Simulation summary

With DFT-r2SCAN, we obtain for Sr2ScO2(AsO4) (Cmc21, No. 36) a total magnetic moment of 0.00 μB/formula unit.

With DFT-r2SCAN, we obtain for BaGa2TiO6 (P3m1) a total magnetic moment of 0.00 μB/formula unit.

With DFT-r2SCAN, we obtain for Re7CoN2 (P-6m2, No. 187) a total magnetic moment of 0.00 μB/formula unit.

Calculations on CoPt7 (I4/mmm, No. 139) with DFT-PBEsol (remark: another spin order may be lower) yield a total magnetic moment of 3.48 μB/formula unit.

With DFT (LDA), we obtain for L12 PtCo3 a total magnetic moment of 5.24 μB/formula unit.

Calculations on NaCuFeTeSe (P3m1, No. 156) with DFT-PBEsol (remark: another spin order may be lower) yield a total magnetic moment of 3.64 μB/formula unit.

Calculations on Rb5Ce2GdS8 (Cm, No. 8) with r2SCAN+rVV10 (remark: the magnetic order is undecided) yield a total magnetic moment of 2.33 μB/formula unit.

With DFT-r2SCAN, we obtain for CsBaI3 (Pnma, No. 62) a total magnetic moment of 0.00 μB/formula unit.

With r2SCAN+rVV10, we obtain for CsNdZnTe3 (Cmcm, No. 63) (remark: 4f moments left out) a total magnetic moment of 0.00 μB/formula unit.

With r2SCAN+U+rVV10, we obtain for TiICl2 (Amm2) a total magnetic moment of 0.00 μB/formula unit.

With DFT-HSE06, we obtain for potassium hexachloromanganate(IV) (Fm-3m, No. 225) a total magnetic moment of 0.00 μB/formula unit.

With DFT-r2SCAN, we obtain for TaTeS (P2/m, No. 10) a total magnetic moment of 0.00 μB/formula unit.

With r2SCANh, we obtain for Ba7MgNb16O48 (Fmm2) a total magnetic moment of 0.00 μB/formula unit.

With r2SCAN+U+rVV10, we obtain for LiFe2Br6 (C2/c, No. 15) a total magnetic moment of 0.00 μB/formula unit.

Calculations on BaAcIn6 (Fm-3m, No. 225) with DFT-PBE yield a total magnetic moment of 0.00 μB/formula unit.

With DFT-PBEsol, we obtain for SrVAlS4 (P4/nbm, No. 125) (remark: another spin order may be lower) a total magnetic moment of 2.00 μB/formula unit.

With DFT-r2SCAN, we obtain for Cu2BeSiSe4 (I-4, No. 82) a total magnetic moment of 0.00 μB/formula unit.

Calculations on Rb2TlHgF6 (Fm-3m) with DFT-r2SCAN yield a total magnetic moment of 0.00 μB/formula unit.

Calculations on CrPt2Sn (Fm-3m, No. 225) with DFT-HSE06 (remark: not the ground state) yield a total magnetic moment of 4.10 μB/formula unit.

With DFT-r2SCAN, we obtain for KMg6Hf11Cd3ZnB30 (P31m, No. 157) a total magnetic moment of 0.00 μB/formula unit.

With DFT-r2SCAN, we obtain for lithium oxide (P4/n, No. 85) a total magnetic moment of 0.00 μB/formula unit.

Calculations on CdMnSe2 (R3m) with PW91 (remark: another spin order may be lower) yield a total magnetic moment of 5.0 μB/formula unit.

With DFT-r2SCAN, we obtain for VFe2C (Pna21) (remark: doubtful; another spin order may be lower) a total magnetic moment of 3.45 μB/formula unit.

Calculations on LiWSbO6 (Pbcn, No. 60) with r2SCAN+D4 yield a total magnetic moment of 0.00 μB/formula unit.

With r2SCAN+rVV10, we obtain for Pr3TiSb5 (P63/mcm, No. 193) (remark: 4f moments left out) a total magnetic moment of 0.00 μB/formula unit.

With r2SCAN+rVV10, we obtain for Cu3In2GaSe6 (C2, No. 5) a total magnetic moment of 0.00 μB/formula unit.

With DFT-r2SCAN, we obtain for LiAuCl2 (P2/c, No. 13) a total magnetic moment of 0.00 μB/formula unit.

Calculations on CoSnNi6 (P4/mmm, No. 123) with rSCAN (remark: another spin order may be lower) yield a total magnetic moment of 4.57 μB/formula unit.

With r2SCAN+U, we obtain for NiPd2O5 (C2/m, No. 12) a total magnetic moment of 0.00 μB/formula unit.

Calculations on KNaSbAsF10 (P-1) with r2SCAN+rVV10 yield a total magnetic moment of 0.00 μB/formula unit.

Calculations on SnRu6Mo12Se24 (P1, No. 1) with r2SCAN+rVV10 yield a total magnetic moment of 0.00 μB/formula unit.

With DFT-r2SCAN, we obtain for TiNi5Ge (P-1) a total magnetic moment of 0.00 μB/formula unit.